Computed values

PtS₄Se₂Sn₂ in C2/m was studied in r2SCAN+D3(BJ), where its cell volume equals 410.5 Å³ and its number of formula units Z equals 2.

cubic rhodium silicide in P2₁3 was studied in DFT (PBE), where its cell volume (8 atoms) equals 105.0 Å³.